| formula | functional | volume of the conventional unit cell [Å³] | number of atoms in the cell |
|---|---|---|---|
| carobbiite (FK) | DFT (PBE) | 158.6 | 8 |